* BeSeO3·H2O in P212121, orthorhombic: r²SCAN electron Fröhlich coupling constant 3.80, polaronic binding energy of a conduction electron 356 meV, Fröhlich polaron coupling constant for holes 4.94, hole polaron binding energy 461 meV, average ħω_LO 87 meV
* NiAs-type PdSb: r²SCAN Pd 4d electron count per atom (filled states) 9.3, mean energy of the filled palladium 4d states measured from the Fermi level -3.63 eV, Sb 5s electron count per atom (filled states) 1.7, mean energy of the filled antimony 5s states measured from the Fermi level -9.66 eV, Sb 5p electron count per atom (filled states) 3.2, mean energy of the filled antimony 5p states measured from the Fermi level -3.65 eV
* BiAsO4 in I41/a, tetragonal, positive charge carriers (holes): r2SCAN with spin–orbit coupling thermoelectric power (TEP) at 900 K with doping of 1e+18 per cubic centimetre 776 uV/K, thermoelectric power (TEP) at 900 K with doping of 1e+19 per cubic centimetre 577 uV/K, thermoelectric power (TEP) at 900 K with doping of 1e+20 per cubic centimetre 380 uV/K, thermoelectric power (TEP) at 900 K with doping of 1e+21 per cubic centimetre 188 uV/K
* hafnon (HfSiO4), (V_{Si} + Ti_{Hf}) complex: HSE (remark: the host may rearrange around Ti_Hf–v_Si(+1); a lower state of Ti_Hf–v_Si(+1) may be missing; Ti_Hf–v_Si can rearrange into a lower defect; v_Si(+2) can rearrange into a lower defect; the host may rearrange around v_Si(+2); v_Si can rearrange into a lower defect) pair binding energy (isolated defects minus complex) for Fermi level at the valence band maximum 2.40 eV
* glassy indium-oxygen (40 at.% In and 60 at.% O), B_{In}: HSE (remark: this method failed its lab check; a learned potential made the glass; the carrier often lies away from the defect) site-to-site standard deviation of the ε(+1/0) transition level relative to the valence band maximum 0.13 eV
* Mn3C2 in R-3c, rhombohedral, (10-11) surface, top layer Mn, then C, Mn and C: r²SCAN E_vac − EF 4.2 eV
* BaSrLa4O8 in Pmc21, orthorhombic: r²SCAN K0 78 GPa
* Y5Pd2In4 in Pbam, dilute Mn solute: r²SCAN (remark: it replaces In) solution energy at the solubility limit 0.34 eV, misfit volume ΔV -1.7 Å³ per solute atom, magnetic moment of the solute atom 4.3 μB